junction between Sr₀.₅Pb₀.₅Ti₀.₅Ge₀.₅O₃ and K₀.₅Na₀.₅TaO₃, pseudomorphic on SrTiO₃(001) by a dielectric-dependent hybrid+SOC -> valence band offset ΔEv (positive if lower in the second layer) 1.151 eV, calculated band gap of the first layer 3.562 eV, calculated band gap of the second layer 4.009 eV
Au₆GaBi (space group P4/mmm) by r²SCAN -> closest Au–Ga contact distance 2.65 Å, NN Au–Au separation 2.74 Å, closest Au–Bi contact distance 3.10 Å
TiMn₂Se₆ (space group P-3m1), at 1 GPa by rev-vdW-DF2 -> mean atomic volume 19.9 Å³/atom
SrNi5Sn2 (space group Immm) by r²SCAN -> calculated band-gap energy (incl. SOC) 0.00 eV
CaMn2C2 (space group Fddd) by r²SCAN (remark: metallic, and in good metals electrons carry most of the heat) -> B/G 1.83, longitudinal sound velocity vL 6.69 km/s, transverse speed of sound 3.76 km/s, average acoustic velocity 4.18 km/s, Debye temperature 542 K, lower limit of lattice thermal conductivity 1.5 W/m-K
SrYMg₂Ni₈ (space group R3m) by r²SCAN -> K0 117 GPa
largely disordered BeTi/Al₂O₃ stack, with 2 interfacial O atoms per nm² by r2SCAN with HSE06 band edges (remark: a learned potential made the glass; doubtful) -> EF − Ev at the interface 4.736 eV
Re2Fe3Si8 (space group I41/a) by r²SCAN -> heat of formation -0.25 eV/atom
Ca₂Pt₄CuAs₃ (space group P-4m2) by r²SCAN -> intraband plasma frequency 4.21 eV, vF,rms 5.48 ×10⁵ m/s, ρλ 15.5 ×10⁻¹⁶ Ω m², minimum plasma energy ħω_p 3.41 eV, Drude plasma energy (maximum over directions) 4.57 eV, ρλ along the most favorable axis 13.1 ×10⁻¹⁶ Ω m²
Sc₂RuZn₃ (space group R-3m) by r²SCAN -> mean interband ε″ (800–2500 nm) 30
LaYO₂Se (space group P2₁/m), evaluated at temperature T = 600 K by r²SCAN -> third- to second-order force ratio F3/F2 in percent at classical thermal displacements 19, 4ph percentage of the scattering rate of heat-carrying modes 14, tunnelling contribution as a percentage of thermal conductivity 10
Ni₂PtCu (space group Cmmm) by r²SCAN -> real part ε1 of the complex permittivity for 633 nm light -12, imaginary permittivity ε″ at 633 nm 19
Ca₂HfO₄ (space group Pbam) by r2SCAN+rVV10 -> crystal density 5.90 g/cm^3, E_hull (compound itself excluded from the hull) 4 meV atom⁻¹, cohesive energy of the solid 6.80 eV/atom
Sc6Zr2Ti (space group P42/mnm) by r²SCAN -> Sc 3d projected DOS at the Fermi level (states/eV per Sc atom) 0.98, Zr 4d projected DOS at the Fermi level (states/eV per Zr atom) 0.81, Ti 3d projected DOS at the Fermi level (states/eV per Ti atom) 0.72
TiMoPt₂ (space group P4/mmm) by r²SCAN -> mean Bader charge on titanium atoms 1.47 e, mean Bader charge on molybdenum atoms 0.58 e, mean Bader charge on platinum atoms -1.02 e
Ca2Au8Sn (space group C2/m) by r²SCAN -> intraband plasma frequency 5.39 eV, vF,rms 8.59 ×10⁵ m/s, ρλ 15.4 ×10⁻¹⁶ Ω m², minimum plasma energy ħω_p 4.38 eV, Drude plasma energy (maximum over directions) 6.19 eV, ρλ along the most favorable axis 12.1 ×10⁻¹⁶ Ω m²
LaAu₉Ga₃ (space group C2/m) by r²SCAN -> 5d orbital population per La atom (occupied states) 2.1, band center ε_5d − EF of occupied La states -3.25 eV, 4f orbital population per La atom (occupied states) 0.2, band center ε_4f − EF of occupied La states -2.67 eV, 5d orbital population per Au atom (occupied states) 9.7, band center ε_5d − EF of occupied Au states -4.79 eV
MgF₂(110) (P4₂/mnm)/TaC(100) (Fm-3m) stack by r2SCAN+rVV10 (remark: this method missed its lab check) -> static dielectric constant ε⊥ of the film perpendicular to its plane 5.39
Ac2SnTe (space group I41/amd) by HSE06 -> calculated band gap 0.00 eV
LaPtAu (space group P-62m) by r²SCAN -> shear modulus 28 GPa, elastic modulus 76 GPa
Cu2GaAlSe4 (space group I-42m), (102) surface, ending in Cu2GaAlSe4 over Cu2GaAlSe4, from the bulk band edges by r²SCAN -> surface IP 5.07 eV
PaOAt₂ (space group R3m) by r2SCAN+rVV10 -> mean atomic volume 28.5 Å³/atom
Pt2CuZn8 (space group Immm) by r²SCAN -> zz component of the Cu electric-field-gradient tensor in its principal axis system 1.17 ×10²¹ V/m², electric field gradient asymmetry η at the copper nucleus 0.39, Cu quadrupolar coupling constant CQ (absolute value) 6.24 MHz, highest nuclear quadrupole resonance frequency of copper 3.20 MHz
LiBaF3 (space group Pm-3m), at 300 K by r²SCAN -> phonon frequency below which 50% of the heat is carried for a grain size of 100 nm 98 cm⁻¹, phonon frequency below which 90% of the heat is carried for a grain size of 100 nm 287 cm⁻¹